{"compound": "Ga10Si2O19", "space_group": "Pm", "method": "DD-r²SCANH with spin-orbit coupling", "difference between the lowest direct and fundamental band gaps (E_dir − E_g) in DD-r2SCANH [eV]": 0.00}
{"compound": "film of tetragonal NbRu(101) on tetragonal LaSF(001)", "method": "r²SCAN+rVV10", "d_min (film–substrate) [angstrom]": 2.37, "interface dipole Δ [eV]": 0.11}
{"compound": "magnesium selenide", "space_group": "R-3m", "method": "r²SCAN+rVV10", "m*_DOS (electrons) [mₑ]": 0.26, "N_C (300 K) [per cm³]": 3.4e+18, "energy separation to the next conduction band [eV]": 1.34, "hole effective mass m_h* [mₑ]": 1.0, "hole DOS effective mass [mₑ]": 4.7, "VB effective density of states at 300 K [per cm³]": 2.6e+20}
{"compound": "Y3O2(SeO3)2Cl", "space_group": "Pnma", "system": "at 600 K", "method": "r2SCAN", "a-axis lattice thermal conductivity [W/mK]": 1.2, "κ_L along b [W/mK]": 1.1, "κ_L along c [W/mK]": 1.1}
{"compound": "wurtzite cadmium selenide", "space_group": "P6_3mc", "system": "+6.75% shear strain between [11-20] and [0001]", "method": "TPSS", "calculated band gap E_g [eV]": 0.66, "measured": "unstrained CdSe (P63mc): band gap 1.74 eV (300 K)"}
{"compound": "BaAsSe2", "space_group": "C2", "method": "r2SCAN", "n for E ∥ (θ = 5° from z, φ = 0° from x)": 2.408, "refractive index for light polarized along the b axis": 2.448, "n for E ∥ (θ = 85° from z, φ = 180° from x)": 3.049}
{"compound": "Al3Sc5Y", "space_group": "P6_3/mcm", "method": "r2SCAN", "density of states at the Fermi level [per eV per atom]": 0.96}
{"compound": "Si–Si1−xGex (x = 0.6875) heterointerface, coherently strained to (001)-oriented Si0.84375Ge0.15625", "method": "HSE06+SOC", "conduction band offset (second layer relative to the first layer) [eV]": 0.341, "valence band offset (first layer relative to the second layer) [eV]": -0.641, "calculated bandgap of the first layer [eV]": 1.027, "calculated bandgap of the second layer [eV]": 0.727}